Simulation summary

CaRh4Ga8 (I4/mmm) by r²SCAN => volume of the conventional unit cell (Z = 2) 409.2 Å³, volume per atom 15.74 Å³
Al5CuAgIr (P3m1) by MACE-MPA-0 (machine-learned potential) => volume of the conventional unit cell (8 atoms) 126.6 Å³
CuAl (P4/mmm) by MS-PBEl => volume of the conventional unit cell 26.22 Å³, number of atoms in the cell 2
Ti3Mg2B2O4 (R-3m) by HSE06 => volume of the conventional unit cell (hexagonal axes, 33 atoms) 306.2 Å³
RbLaNiO3 (C2/m) by PBE+U => volume of the conventional unit cell (Z = 4) 402.0 Å³, volume per atom 16.75 Å³
GaYB2O6 (R-3) by mBEEF => volume of the conventional unit cell (hexagonal axes, 30 atoms) 306.9 Å³, volume per atom 10.23 Å³
Ta3La2O8S2 (Pnnm) by r²SCAN => volume of the conventional unit cell 896.4 Å³, number of formula units Z 4, volume per atom 14.94 Å³
Ga5InP2As4 (Pm) by HSE06 => volume of the conventional unit cell (12 atoms) 275.0 Å³
AsSBr (P21/m) by MACE-MPA-0+D3(BJ) (machine-learned potential) => volume of the conventional unit cell 156.6 Å³, number of formula units Z 2
CuCsAs (C2/m) by GGA-PBEsol => volume of the conventional unit cell (12 atoms) 359.6 Å³
Zn3BeO4 (I-42m) by HSE06 => volume of the conventional unit cell (Z = 2) 166.1 Å³, volume per atom 10.38 Å³
Rb2SBr4 (I4/mmm) by MACE-MPA-0+D3(BJ) (machine-learned potential) => volume of the conventional unit cell (Z = 2) 524.9 Å³
Ag12Ge6OS12 (P1) by r²SCAN => volume of the conventional unit cell 669.9 Å³, number of atoms in the cell 31
HfNiGe (Pnma) by r²SCAN => volume of the conventional unit cell (Z = 4) 181.6 Å³
BaSc2Se4O12 (P-1) by r2SCANh => volume of the conventional unit cell 300.0 Å³, number of formula units Z 1, volume per atom 15.79 Å³
chalcopyrite CuAlSe2 (I-42d) by LDA => volume of the conventional unit cell 331.8 Å³, number of atoms in the cell 16
AlPb7Li8K8F48 (P312) by r²SCAN => volume of the conventional unit cell (72 atoms) 1156 Å³
GaInSeS (Pm) by HSE06 (remark: doubtful: the cell may not be fully relaxed) => volume of the conventional unit cell 242.6 Å³, number of atoms in the cell 8
NbCrP (Pnma) by GGA-PBE => volume of the conventional unit cell (12 atoms) 164.4 Å³, volume per atom 13.70 Å³
Pd4SiGe (P-6m2) by GGA-PBEsol => volume of the conventional unit cell 85.45 Å³, number of formula units Z 1, volume per atom 14.24 Å³
ReMnF6 (R-3) by r2SCAN+U => volume of the conventional unit cell (hexagonal axes) 340.1 Å³, number of formula units Z 3
GaTlPAs (Pmm2) by GGA-PBEsol => volume of the conventional unit cell (Z = 1) 99.11 Å³, volume per atom 24.78 Å³
AgGeTe2 (C2/m) by r2SCAN+rVV10 => volume of the conventional unit cell 468.0 Å³, number of formula units Z 4
ZrTiTe4 (C2/m) by r2SCAN+D3(BJ) => volume of the conventional unit cell 347.1 Å³, number of formula units Z 2, volume per atom 28.93 Å³
Ac3SbTe3 (R3c) by r2SCAN+rVV10 => volume of the conventional unit cell (hexagonal axes) 1488 Å³, number of atoms in the cell 42
CuPtDyGe2 (I-4m2) by GGA-PBE => volume of the conventional unit cell (Z = 2) 179.0 Å³, volume per atom 17.90 Å³
Fe6SiP2 (P-62m) by r²SCAN => volume of the conventional unit cell 102.5 Å³, number of formula units Z 1
MnV3Cu4O8 (R-3m) by PBE+U => volume of the conventional unit cell (hexagonal axes, Z = 3) 503.5 Å³, volume per atom 10.49 Å³
CaCTeO5 (Pbca) by r²SCAN => volume of the conventional unit cell 821.1 Å³, number of formula units Z 8
Al3Mo4 (Fmmm) by HSE06 => volume of the conventional unit cell 421.5 Å³, number of formula units Z 4, volume per atom 15.05 Å³
Fe2PbO4 (Fd-3m) by SevenNet-0 (machine-learned potential) (remark: not the ground state) => volume of the conventional unit cell (Z = 8) 750.6 Å³, volume per atom 13.40 Å³
RuS2 (P42/mnm) by LDA => volume of the conventional unit cell (6 atoms) 99.59 Å³